DFT results

Q: What does HSE06+BSE give for ordered Cs0.5K0.5HI2 (I422)?
A: The Eb (lowest direct exciton) is 0.667 eV, the photon energy of the first optically allowed exciton resonance is 4.071 eV and the BSE refractive index at 589 nm is 2.080.

Q: What does HSE06+BSE give for AlPS3Se (P1)?
A: The Eb (lowest direct exciton) is 0.497 eV and the BSE refractive index at 589 nm is 2.509.

Q: What does HSE06+BSE give for C3BrN (P2_1/m) (at 4 GPa)?
A: The Eb (lowest direct exciton) is 1.534 eV and the BSE refractive index at 589 nm is 2.234.

Q: What does HSE06+BSE give for 1:2 ordered perovskite barium calcium tantalate (+4.5% shear strain between [1-100] and [11-20])?
A: The Eb (lowest direct exciton) is 0.616 eV and the BSE refractive index at 589 nm is 2.185.

Task: estimate the HSE06+BSE result for Ba2LaNbO6 (I4/m) (+0.8% uniaxial strain along [100]) (remark: doubtful).
Answer: Eb (lowest direct exciton) 0.617 eV, photon energy of the first optically allowed exciton resonance 4.272 eV and BSE refractive index at 589 nm 2.233

Q: What does G0W0+BSE give for CsIF6 (cesium hexafluoroiodate(V)) (R-3) (+2% biaxial strain in the (10-10) plane, other dimensions held)?
A: The Eb (lowest direct exciton) is 2.385 eV, the photon energy of the first optically allowed exciton resonance is 5.095 eV and the BSE refractive index at 589 nm is 1.569.

Q: What does HSE06+BSE give for KSeO4 (P-1) (+2.25% uniaxial strain along [100], other dimensions held)?
A: The Eb (lowest direct exciton) is 3.562 eV and the photon energy of the first optically allowed exciton resonance is 4.218 eV.

Q: What does HSE06+BSE give for monoclinic indium niobate?
A: The Eb (lowest direct exciton) is 0.545 eV, the photon energy of the first optically allowed exciton resonance is 4.457 eV and the BSE refractive index at 589 nm is 2.326.

Q: What does G0W0+BSE give for NaS (sodium disulfide) (R3m) (on the lattice of NaSe)?
A: The Eb (lowest direct exciton) is 0.883 eV, the photon energy of the first optically allowed exciton resonance is 2.637 eV and the BSE refractive index at 589 nm is 1.934.

Q: What does HSE06+BSE give for CsZnSbCl6 (P312)?
A: The Eb (lowest direct exciton) is 0.969 eV, the photon energy of the first optically allowed exciton resonance is 3.348 eV and the BSE refractive index at 589 nm is 2.075.

Task: estimate the HSE06+BSE result for CsIF2 (P63/mmc).
Answer: Eb (lowest direct exciton) 2.868 eV

Q: What does HSE06+BSE give for CSe2 (P42/mnm)?
A: The Eb (lowest direct exciton) is 2.221 eV and the photon energy of the first optically allowed exciton resonance is 2.583 eV.

Task: estimate the HSE06+BSE result for RbLi2BrCl2 (Immm) (-0.8% uniaxial strain along [010]).
Answer: Eb (lowest direct exciton) 0.880 eV, photon energy of the first optically allowed exciton resonance 5.264 eV and BSE refractive index at 589 nm 1.829

Q: What does HSE06+BSE give for CaBi2TiO6 (R3)?
A: The Eb (lowest direct exciton) is 0.557 eV, the photon energy of the first optically allowed exciton resonance is 3.732 eV and the BSE refractive index at 589 nm is 2.594.

Q: What does HSE06+BSE give for CaTiN2 (I-42d) (on the lattice of CaSnN2)?
A: The Eb (lowest direct exciton) is 0.454 eV, the photon energy of the first optically allowed exciton resonance is 3.208 eV and the BSE refractive index at 589 nm is 2.846.

Task: estimate the HSE06+BSE result for Pb2ZnF6 (I4/mmm) (on the lattice of Ba2ZnF6).
Answer: Eb (lowest direct exciton) 0.728 eV, optical reflectance for 589 nm light 9.579 % and RI at 589 nm 1.897

Q: What does HSE06+BSE give for HfTiO4 (Cmmm)?
A: The Eb (lowest direct exciton) is 0.512 eV and the BSE refractive index at 589 nm is 2.382.
In the lab, HfTiO4 (orthorhombic, Pbcn) shows a refractive index of 2.08 (film, at 550 nm, as deposited, XPS Hf:Ti 0.48:0.52).

Q: What does G0W0+BSE give for nitronium nitrate (nitrogen pentoxide) (at 1 GPa) (remark: doubtful: the reference from which the result counts may be unsound)?
A: The Eb (lowest direct exciton) is 1.819 eV.

Task: estimate the HSE06+BSE result for CH4N2Se (Pmc21) (at 1 GPa).
Answer: Eb (lowest direct exciton) 0.975 eV and BSE refractive index at 589 nm 2.077

Q: What does G0W0+BSE give for SrMg2TeO6 (R-3)?
A: The Eb (lowest direct exciton) is 1.557 eV, the photon energy of the first optically allowed exciton resonance is 5.621 eV and the BSE refractive index at 589 nm is 1.768.

Task: estimate the HSE06+BSE result for MgLa2GeO6 (R-3) (remark: doubtful).
Answer: Eb (lowest direct exciton) 0.732 eV, photon energy of the first optically allowed exciton resonance 5.543 eV and BSE refractive index at 589 nm 2.057

Q: What does G0W0+BSE give for C2SbO3 (C2/m)?
A: The Eb (lowest direct exciton) is 1.467 eV and the BSE refractive index at 589 nm is 2.056.

Q: What does HSE06+BSE give for CdTlN3O6 (R3)?
A: The Eb (lowest direct exciton) is 2.446 eV and the photon energy of the first optically allowed exciton resonance is 3.148 eV.